Calculated properties

When HfPbSi2O8 in I-4m2 is calculated with PET-OMat-S (machine-learned potential), the unit-cell volume (24 atoms) is 277.2 Å³ and the volume per atom is 11.55 Å³.